crystal  symmetry  method  remark  result
triclinic C₁₃H₁₁NSSe  P-1  r2SCAN+rVV10  -  elastic constant (C44) 15.3 GPa; elastic constant (C55) 6.0 GPa; elastic constant (C66) 6.5 GPa; elastic constant (C14) 3.2 GPa; elastic constant (C15) 0.4 GPa; elastic constant (C16) -0.6 GPa
orthorhombic CoCu₃O₆  Cmmm  r2SCAN+U  -  elastic constant (C11) 235 GPa; elastic constant (C12) 120 GPa; elastic constant (C13) 133 GPa; elastic constant (C22) 378 GPa; elastic constant (C23) 135 GPa; elastic constant (C33) 290 GPa
trigonal FeCoSbO₆  P-31c  r2SCAN+U  -  elastic constant (C11) 369 GPa; elastic constant (C12) 163 GPa; elastic constant (C13) 127 GPa; elastic constant (C33) 246 GPa; elastic constant (C44) 105 GPa; elastic constant (C15) -7.4 GPa
orthorhombic Pd₂RuSc₃Ge₃  Amm2  r2SCAN  -  elastic constant (C11) 187 GPa; elastic constant (C12) 114 GPa; elastic constant (C13) 105 GPa; elastic constant (C22) 211 GPa; elastic constant (C23) 95.1 GPa; elastic constant (C33) 237 GPa
monoclinic silver tetracyanoaurate  P2/c  r2SCAN  -  elastic constant (C46) 1.4 GPa
tetragonal AuMoTa₂  P4/mmm  r2SCAN  -  elastic constant (C11) 322 GPa; elastic constant (C12) 186 GPa; elastic constant (C13) 181 GPa; elastic constant (C33) 272 GPa; elastic constant (C44) 81.2 GPa; elastic constant (C66) 80.9 GPa
orthorhombic PtCoLa₂  Amm2  r2SCAN  -  elastic constant (C44) 21.1 GPa; elastic constant (C55) 28.5 GPa; elastic constant (C66) 24.8 GPa
orthorhombic Mn₂Ti₃Si₃  Cmcm  r2SCAN  -  elastic constant (C44) 91.3 GPa; elastic constant (C55) 113 GPa; elastic constant (C66) 110 GPa
hexagonal Ga₃Rh₉Y₃Si₂  P-62m  r2SCAN  -  elastic constant (C11) 264 GPa; elastic constant (C12) 110 GPa; elastic constant (C13) 147 GPa; elastic constant (C33) 202 GPa; elastic constant (C44) 71.7 GPa
rhombohedral Mn₃WHf₂  R-3m  r2SCAN  -  elastic constant (C11) 295 GPa; elastic constant (C12) 92.7 GPa; elastic constant (C13) 111 GPa; elastic constant (C33) 333 GPa; elastic constant (C44) 72.1 GPa; elastic constant (C14) 0.8 GPa
rhombohedral Al₇Au₃Dy  R-3c  r2SCAN  -  elastic constant (C11) 186 GPa; elastic constant (C12) 75.4 GPa; elastic constant (C13) 66.7 GPa; elastic constant (C33) 245 GPa; elastic constant (C44) 83.2 GPa; elastic constant (C14) -1.9 GPa
triclinic Y₂MoO₁₂Se₃  P-1  r2SCAN  -  elastic constant (C45) 5.1 GPa; elastic constant (C46) 1.5 GPa; elastic constant (C56) 5.0 GPa
rhombohedral Ni₉CaSr₂  R-3m  r2SCAN  -  elastic constant (C11) 153 GPa; elastic constant (C12) 81.1 GPa; elastic constant (C13) 69.1 GPa; elastic constant (C33) 172 GPa; elastic constant (C44) 46.4 GPa; elastic constant (C14) 8.6 GPa
triclinic AgCrP₂O₈  P-1  r2SCAN+U  -  elastic constant (C44) 50.8 GPa; elastic constant (C55) 39.5 GPa; elastic constant (C66) 53.9 GPa; elastic constant (C14) 12.4 GPa; elastic constant (C15) -18.0 GPa; elastic constant (C16) -13.5 GPa
monoclinic PtBa₈Si₂O₁₄  C2/m  r2SCAN  -  elastic constant (C11) 161 GPa; elastic constant (C12) 59.6 GPa; elastic constant (C13) 59.5 GPa; elastic constant (C22) 122 GPa; elastic constant (C23) 44.9 GPa; elastic constant (C33) 141 GPa
monoclinic AuMg₁₁Sr  C2/m  r2SCAN  -  elastic constant (C44) 37.5 GPa; elastic constant (C55) 23.3 GPa; elastic constant (C66) 18.1 GPa; elastic constant (C15) 1.2 GPa; elastic constant (C25) -5.6 GPa; elastic constant (C35) -0.9 GPa
orthorhombic iron(III) tantalate  Pnc2  r2SCAN+U  -  elastic constant (C44) 84.7 GPa; elastic constant (C55) 79.3 GPa; elastic constant (C66) 109 GPa
YAg2Al2  I4/mmm  r2SCAN  -  elastic constant (C11) 117 GPa; elastic constant (C12) 62.2 GPa; elastic constant (C13) 77.5 GPa; elastic constant (C33) 123 GPa; elastic constant (C44) 39.6 GPa; elastic constant (C66) 34.2 GPa
rhombohedral GaInZn₃O₆  R3m  r2SCAN  -  elastic constant (C11) 244 GPa; elastic constant (C12) 140 GPa; elastic constant (C13) 118 GPa; elastic constant (C33) 265 GPa; elastic constant (C44) 49.4 GPa; elastic constant (C14) -4.8 GPa
orthorhombic Ga₂Cu₂Sc₃  Immm  r2SCAN  -  elastic constant (C44) 62.6 GPa; elastic constant (C55) 32.4 GPa; elastic constant (C66) 75.4 GPa
hexagonal Pd₆Ge₂As  P-62m  r2SCAN  -  elastic constant (C11) 217 GPa; elastic constant (C12) 145 GPa; elastic constant (C13) 151 GPa; elastic constant (C33) 161 GPa; elastic constant (C44) 73.5 GPa
hexagonal ZnCu₃Nb₂  P6₃/mmc  r2SCAN  -  elastic constant (C11) 276 GPa; elastic constant (C12) 121 GPa; elastic constant (C13) 118 GPa; elastic constant (C33) 289 GPa; elastic constant (C44) 78.1 GPa
monoclinic Au₂Sr₅  C2/c  r2SCAN  elastically unstable  elastic constant (C11) 26.7 GPa; elastic constant (C12) 12.8 GPa; elastic constant (C13) 16.7 GPa; elastic constant (C22) 37.9 GPa; elastic constant (C23) 18.8 GPa; elastic constant (C33) 41.7 GPa
monoclinic UCu₂Ba₂Se₅  C2/m  r2SCAN+rVV10  -  elastic constant (C44) 26.3 GPa; elastic constant (C55) 30.3 GPa; elastic constant (C66) 35.4 GPa; elastic constant (C15) -0.2 GPa; elastic constant (C25) 0.5 GPa; elastic constant (C35) -5.9 GPa
K5ReO6  C2/m  r2SCAN  -  elastic constant (C46) -3.1 GPa
orthorhombic Au₂LaSr  Amm2  r2SCAN  -  elastic constant (C44) 15.5 GPa; elastic constant (C55) 23.3 GPa; elastic constant (C66) 23.5 GPa
half-Heusler TiNiSn  F-43m  r2SCAN  -  elastic constant (C11) 247 GPa; elastic constant (C12) 82.5 GPa; elastic constant (C44) 73.0 GPa
tetragonal Bi₃Ba₅F  I4/mcm  r2SCAN+rVV10  -  elastic constant (C11) 52.3 GPa; elastic constant (C12) 14.3 GPa; elastic constant (C13) 19.2 GPa; elastic constant (C33) 41.8 GPa; elastic constant (C44) 19.5 GPa; elastic constant (C66) 23.5 GPa
tetragonal Rh₂NiScB  P4/mmm  r2SCAN  -  elastic constant (C11) 397 GPa; elastic constant (C12) 126 GPa; elastic constant (C13) 107 GPa; elastic constant (C33) 360 GPa; elastic constant (C44) 65.6 GPa; elastic constant (C66) 87.0 GPa
monoclinic AgGaS₂O₈  C2/m  r2SCAN  -  elastic constant (C46) -10.7 GPa
monoclinic C₁₄H₁₂MnN₂O₆  P2₁/c  r2SCAN+rVV10  -  elastic constant (C46) 6.9 GPa
monoclinic IrPdO₄  P2/m  r2SCAN  -  elastic constant (C44) 105 GPa; elastic constant (C55) 193 GPa; elastic constant (C66) 84.9 GPa; elastic constant (C15) 1.9 GPa; elastic constant (C25) -32.1 GPa; elastic constant (C35) -1.9 GPa